{"compound": "Au₂HgCl₃I", "space_group": "P1, #1", "method": "DFT (PBEsol)", "remark": "doubtful: it relaxed to a cell whose proportions differ from the given one's by over 8%", "cell volume (7 atoms) [Å³]": 205.7}
{"compound": "CaIn₂O₄ (calcium indate)", "space_group": "I4/mmm, #139", "method": "rev-vdW-DF2", "unit cell volume (Z = 2) [Å³]": 185.2}
{"compound": "Al₂AsSb", "space_group": "Cm, #8", "method": "PET-MAD-S 1.6+D3(BJ) (machine-learned potential)", "unit cell volume (8 atoms) [Å³]": 206.1}
{"compound": "Mn₂Hg₅Ga", "space_group": "Pbam, #55", "method": "PET-OMat-S (machine-learned potential)", "remark": "not the ground state", "cell volume V (16 atoms) [Å³]": 348.2}